r²SCAN run on CdMgK₂Sb₂ in P4̄m2, #115 finished: unit cell volume (6 atoms) = 191.8 Å³
r2SCAN+rVV10 run on TaZn₂K₃Te₆ in I4/mcm, #140 finished: unit cell volume = 1533 Å³, number of formula units Z = 4